Within LDA, AlSb (space group F-43m) is found to have a conventional cell volume of 227.8 Å³ and a number of formula units Z of 4.
Within HSE06, Tl5BiSe4 (space group C2/m) is found to have a volume of the conventional unit cell (Z = 2) of 665.8 Å³.